First-principles data

Compound	Symmetry	Functional	Remark	ΔHf [eV atom⁻¹]
Al2ZnCu3	P4/mmm	TM	doubtful: it includes the strain energy of another functional's geometry	-0.16
Zn3Co2Hf2	C2/m	DFT (r2SCAN)	-	-0.21
wurtz-stannite CdAg2GeS4	-	r2SCANh	-	-0.48
GaRh2Hf	I4/mmm	DFT (PBEsol)	-	-0.92